First-principles data

Formula, Space group, Method, Remark, Result
MgCdZn2S4, Amm2, MACE-MPA-0+D3(BJ) (machine-learned potential), -, unit cell volume 344.4 Å³; number of atoms in the cell 16
ZrSnH2, Pmm2, PET-OMat-S (machine-learned potential), doubtful: it relaxed to a cell whose proportions differ from the given one's by over 8%, unit cell volume 179.1 Å³; number of formula units Z 3; volume per atom 14.93 Å³
KAgAlF6, C2, r²SCAN, -, unit cell volume 283.6 Å³; number of formula units Z 2
wurtzite MgTe, P63mc, r2SCAN+D4, -, unit cell volume 133.8 Å³; number of atoms in the cell 4
fcc Ir, Fm-3m, PBEsol, -, unit cell volume (4 atoms) 56.19 Å³
BaZn2O3, Cmc2_1, HSEsol, -, unit cell volume (24 atoms) 349.0 Å³
Li3Cu, Pm-3m, PBEsol, -, unit cell volume 58.92 Å³; number of formula units Z 1
B2 ruthenium aluminide, -, LDA, -, unit cell volume 25.88 Å³; number of atoms in the cell 2; volume per atom 12.94 Å³
Na2CeSbSe4, P2/m, r2SCAN+rVV10, -, unit cell volume 211.2 Å³; number of atoms in the cell 8; volume per atom 26.40 Å³
AgZr2F11, Ibam, r²SCAN, -, unit cell volume (Z = 4) 830.5 Å³; volume per atom 14.83 Å³
La2Ru2Zn, Immm, r2SCAN+rVV10, -, unit cell volume (10 atoms) 210.7 Å³
Ir5Sn7, I4mm, r²SCAN, -, unit cell volume (Z = 2) 478.6 Å³
KMg4As3, R-3m, PBEsol+D3, -, unit cell volume (hexagonal axes) 587.2 Å³; number of atoms in the cell 24; volume per atom 24.47 Å³
Sn2SiGe, P6_3mc, r²SCAN, -, unit cell volume 223.0 Å³; number of formula units Z 2
CdSnO2, P4mm, LDA, -, unit cell volume 64.91 Å³; number of atoms in the cell 4; volume per atom 16.23 Å³
Ge7Si, Cm, r²SCAN, -, unit cell volume 358.8 Å³; number of atoms in the cell 16; volume per atom 22.42 Å³